Calculated properties

With r2SCAN, we obtain for cubic Rb₃CoH₆ (space group Fm3̄m, no. 225) a unit cell volume (Z = 4) of 613.7 Å³.
With GFN1-xTB (tight binding), we obtain for tetragonal indium arsenide (space group P4₂/mnm, no. 136) a unit cell volume (Z = 4) of 239.3 Å³ and a volume per atom of 29.92 Å³.
With CHGNet 0.3.0 (machine-learned potential), we obtain for low cristobalite (silica) a unit cell volume of 186.3 Å³ and a number of atoms in the cell of 12.
Calculations on hexagonal ZnHf₃N₂ (space group P6₃/mmc, no. 194) with r2SCAN yield a unit cell volume (Z = 2) of 169.9 Å³ and a volume per atom of 14.16 Å³.
With r2SCAN+rVV10, we obtain for orthorhombic NaNi₂GeO₆ (space group Cmcm, no. 63) a unit cell volume of 462.0 Å³ and a number of atoms in the cell of 40.
With PBEsol, we obtain for UCu2 (space group Cmcm) a unit cell volume (Z = 4) of 190.5 Å³.
With r2SCAN, we obtain for monoclinic CdBH₅ (space group C2/c, no. 15) a unit cell volume (28 atoms) of 281.6 Å³.
With PET-OMAD-S (machine-learned potential), we obtain for hexagonal TaNb₂C₃ (space group P6̄2c, no. 190) a unit cell volume of 143.6 Å³ and a number of formula units Z of 2.
Calculations on hexagonal NaAlPH (space group P6₃mc, no. 186) with PBEsol yield a unit cell volume of 137.5 Å³ and a number of formula units Z of 2.
Calculations on Fe64InSi63 (space group Pm-3m) with r2SCAN yield a unit cell volume (128 atoms) of 1306 Å³ and a volume per atom of 10.20 Å³.
Calculations on tetragonal SrI₂F (space group P4/nmm, no. 129) with rev-vdW-DF2 yield a unit cell volume of 253.3 Å³ and a number of atoms in the cell of 8.
With r2SCAN, we obtain for wurtzite CdO (space group P63mc) a unit cell volume of 65.00 Å³ and a number of atoms in the cell of 4.
With CHGNet 0.3.0 (machine-learned potential), we obtain for berlinite aluminium phosphate a unit cell volume of 250.7 Å³ and a number of formula units Z of 3.
With PBEsol, we obtain for tetragonal SrPbZr₂O₆ (space group I4̄2m, no. 121) a unit cell volume of 276.2 Å³ and a number of formula units Z of 2.
Calculations on spinel zinc gallate with PBEsol yield a unit cell volume of 581.3 Å³ and a number of formula units Z of 8.
Calculations on zinc-blende SiGe (space group F-43m) with PBEsol yield a unit cell volume of 171.6 Å³ and a number of atoms in the cell of 8.
Calculations on hexagonal Sc₃MoAl₃Ge₂ (space group P6̄2m, no. 189) with PBEsol yield a unit cell volume (Z = 1) of 158.8 Å³ and a volume per atom of 17.64 Å³.
Calculations on cubic Ba₂SbTaO₆ (space group Fm3̄m, no. 225) with PBE yield a unit cell volume of 630.8 Å³ and a number of formula units Z of 4.
Calculations on rhombohedral Ta₇Cu₆ (space group R3̄m, no. 166) with EAM (force field) yield a unit cell volume (hexagonal axes) of 582.1 Å³, a number of atoms in the cell of 39 and a volume per atom of 14.93 Å³.
With PBEsol, we obtain for tetragonal Sc₂AlSi₂ (space group P4/mbm, no. 127) a unit cell volume (Z = 2) of 169.8 Å³ and a volume per atom of 16.98 Å³.
With r2SCAN+rVV10, we obtain for trigonal ditantalum silicide (space group P3̄m1, no. 164) a unit cell volume (3 atoms) of 52.40 Å³ and a volume per atom of 17.47 Å³.
With r2SCAN, we obtain for tetragonal Cd₅STe₄ (space group I4̄m2, no. 119) a unit cell volume of 661.1 Å³, a number of formula units Z of 2 and a volume per atom of 33.06 Å³.
Calculations on monoclinic Y₆AsBi₄Sb (space group C2, no. 5) with PBEsol yield a unit cell volume of 692.1 Å³, a number of atoms in the cell of 24 and a volume per atom of 28.84 Å³.
With PBEsol, we obtain for rhombohedral Mo₅Al₂C₂N (space group R3̄m, no. 166) a unit cell volume (hexagonal axes, Z = 3) of 374.9 Å³.
With r2SCAN, we obtain for orthorhombic MgCuAl₂ (space group Cmcm, no. 63) a unit cell volume (Z = 4) of 259.4 Å³.
Calculations on Ir3Cu (space group Pmmm) with HSE03 yield a unit cell volume (Z = 1) of 54.14 Å³ and a volume per atom of 13.54 Å³.
With HSE06, we obtain for monoclinic sodium aluminum hydride (space group P2₁/c, no. 14) a unit cell volume of 121.6 Å³, a number of formula units Z of 2 and a volume per atom of 10.13 Å³.
Calculations on hexagonal BaAg₄Cd (space group P6̄m2, no. 187) with r2SCAN yield a unit cell volume (Z = 1) of 140.6 Å³.
Calculations on rhombohedral ordered Mg₀.₅Cd₀.₅S (space group R3m, no. 160) with CHGNet 0.3.0 (machine-learned potential) yield a unit cell volume (hexagonal axes) of 297.0 Å³ and a number of atoms in the cell of 12.
With r2SCAN, we obtain for TiNbC2 (space group R-3m) a unit cell volume (hexagonal axes) of 128.5 Å³, a number of atoms in the cell of 12 and a volume per atom of 10.71 Å³.
With r2SCAN+rVV10, we obtain for hexagonal Ni₃GaTe₂ (space group P6₃/mmc, no. 194) a unit cell volume (12 atoms) of 216.6 Å³.
With PBEsol, we obtain for tetragonal HfZr₂VN₄ (space group I4/mmm, no. 139) (remark: not the ground state) a unit cell volume of 177.3 Å³, a number of atoms in the cell of 16 and a volume per atom of 11.08 Å³.